Computed values

Q: What does r²SCAN+U give for Mn$_2$Co$_3$Na$_4$O$_{10}$ (No. 2)?
A: The density is 4.65 g/cm³ and the energy above competing phases is 35 meV/atom.

Task: estimate the GGA-PBEsol result for AlZr (No. 123).
Answer: density 5.223 g/cm³, mean distance to the nearest neighbour 2.969 Å, mean distance from Zr to its 12 nearest neighbours 2.985 Å and mean distance from Al to its 12 nearest neighbours 2.985 Å
When AlZr (Cmcm) is measured, the density is 5.022 g/cm³ (X-ray density).

Task: estimate the r²SCAN result for Sn$_4$LiCs$_3$ (No. 63).
Answer: density 4.17 g/cm³ and cohesive energy 2.42 eV/atom

Task: estimate the r²SCAN+U result for Li2TiVO5 (P4/nmm).
Answer: density 3.22 g/cm³ and energy above competing phases 52 meV/atom

Q: What does r²SCAN+U give for ThMnF$_6$ (No. 31)?
A: The density is 6.53 g/cm³ and the energy above competing phases is 15 meV/atom.

Q: What does r²SCAN give for Pd2P (P-62m)?
A: The density is 9.39 g/cm³, the energy above competing phases is 80 meV/atom, the cohesive energy is 4.29 eV/atom and the states at Fermi level is 0.57 per eV per atom.

Q: What does r²SCAN give for Ru$_2$BaO$_4$ (No. 11) (no spin)?
A: The density is 6.82 g/cm³ and the cohesive energy is 5.24 eV/atom.

Task: estimate the r²SCAN result for VMn$_2$Se$_3$ (No. 193).
Answer: density 5.68 g/cm³, energy above competing phases 18 meV/atom and cohesive energy 4.08 eV/atom

Q: What does r²SCAN give for Ti2Ni2InSb (R3m)?
A: The density is 7.25 g/cm³ and the cohesive energy is 4.47 eV/atom.

Task: estimate the r²SCAN result for Zn$_3$Tm (No. 62).
Answer: density 8.70 g/cm³, energy above competing phases -10 meV/atom and states at Fermi level 0.41 per eV per atom

Q: What does r²SCAN give for TiIrZnAl (F-43m)?
A: The density is 9.64 g/cm³, the energy above competing phases is -3 meV/atom and the cohesive energy is 4.96 eV/atom.

Task: estimate the r²SCAN+rVV10 result for UO2(SO4) (P-1).
Answer: density 4.81 g/cm³, energy above competing phases 80 meV/atom and cohesive energy 5.57 eV/atom
Experiment gives UO2(SO4) (phase not stated) a density of 5.24 g/cm³.

Q: What does r²SCAN give for KMnF4 (C2/c)?
A: The density is 3.30 g/cm³ and the cohesive energy is 4.26 eV/atom.

Q: What does GGA-PBE give for BiPt$_5$La$_4$ (No. 47) (no spin)?
A: The density is 11.69 g/cm³, the cohesive energy is 5.75 eV/atom and the states at Fermi level is 0.64 per eV per atom.

Task: estimate the r²SCAN+U result for Ni$_2$O$_5$S (No. 141).
Answer: density 4.36 g/cm³ and energy above competing phases 73 meV/atom

Task: estimate the r²SCAN+rVV10 result for Nb$_2$Ba$_3$O$_8$ (No. 148).
Answer: density 5.41 g/cm³ and cohesive energy 6.51 eV/atom